Calculated properties

formula & space group & theory & DMFT mass renormalization & Sommerfeld coefficient γ per formula unit from DMFT [mJ/(mol K²)] & maximum root-mean-square z component of the instantaneous local moment in DMFT [μB] & largest screened local moment along one axis from paramagnetic DMFT [μB] & paramagnetic DMFT band gap [eV] \\
\hline
orthorhombic LaPdO3 & Pnma, No. 62 & PBEsol+DMFT at 600 K, paramagnetic & 1.5 & 5.9 & 1.18 & 0.3 & 0.0 \\